First-principles data

Compound	Space group	Theory	Result
SrBe(CN2)2	I4/mcm, no. 140	r²SCANh	unit cell volume 393.0 Å³; number of atoms in the cell 32
HfZrSi2O8	P-4m2, no. 115	PBEsol	unit cell volume 135.8 Å³; number of formula units Z 1